Calculated properties

Within r²SCAN+rVV10 with HSE06 band edges, a C2/m CuAl(001) contact to Fm3̄m magnesium oxide (100) (remark: this method failed a lab check: a barrier's change between two metals on one substrate) is found to have a φBn of 3.07 eV and a φBp of 3.62 eV.